Computed values

[r²SCAN] Cd2PCl2 [C2/m] (remark: without LO-TO splitting): top zone-centre optical mode = 465 cm⁻¹
[r²SCAN] Li6S2Se [I4/mmm], -1.5% biaxial strain in the (001) plane (remark: without LO-TO splitting): top zone-centre optical mode = 491 cm⁻¹
[r²SCAN] Ba₂CuO₂I [R3̄m, #166] (remark: without LO-TO splitting): top zone-centre optical mode = 646 cm⁻¹
[r²SCAN] AgGa3As2Se2 [P-4m2], +2.4% biaxial strain in the (110) plane (remark: without LO-TO splitting): top zone-centre optical mode = 274 cm⁻¹
[GGA-PBEsol] MgCd₃SeTe₃ [Pm, #6], in the MgCd₃STe₃ lattice (remark: without LO-TO splitting): top zone-centre optical mode = 284 cm⁻¹
[GGA-PBEsol] Cu₃AuSn₂ [P3̄m1, #164] (remark: without LO-TO splitting): top zone-centre optical mode = 178 cm⁻¹
[HSE] TaMo4 [R-3m] (remark: without LO-TO splitting): top zone-centre optical mode = 257 cm⁻¹
[DFT-LDA] Ag2ZnI4 [I-4] (remark: without LO-TO splitting): top zone-centre optical mode = 191 cm⁻¹